SnS containing 10^19.5 Na atoms/cm³, grown at 700 °C and anion richness 1 (0 = anion-poor, 1 = anion-rich) | Our DFT code (r2SCAN) | log10 of the holes per cm³: 20.42 | acceptor level: 0.00141 eV | log10 of the compensating charge per cm³: 15.29 | supersaturation: -0.369 eV
magnesium-doped GaP with a dopant concentration of 10^17.7 cm⁻³, annealed at 500 °C after growth at 700 °C, an anion share of 0.2 and a hydrogen partial pressure of 10^−2 bar | VASP (PBEsol with hybrid band edges) | log10 of the holes per cm³: 17.33 | acceptor level: 0.0392 eV | supersaturation: 0.212 eV
beryllium-doped GaAs with a dopant concentration of 10^20.6 cm⁻³, annealed at 400 °C after growth at 700 °C, an anion share of 0.38 and a hydrogen partial pressure of 10^−1 bar | VASP (PBEsol) | log10 of the holes per cm³: 20.60 | supersaturation: 0.0793 eV
WS2, doped with 10^20.6 cm⁻³ Nb, grown at 1100 °C with anion share 0.4 | HSE06 defect energies with mass action | log10 of the holes per cm³: 20.60 | supersaturation: 0.136 eV